Computed values

At the LDA level, the TiC electrode on a bilayer dielectric of 1.2-nm-thick HfO2 and 0.5-nm-thick SiO2 with 3 carbon atom(s) in the oxygen plane and 4 tantalum atom(s) in the contact plane shows a V_T of 0.257 V, a Q_ch/q of 9.35 10¹²/cm², a metal gate EWF of 4.44 eV and a work of separation per unit area of 8.76 J m⁻².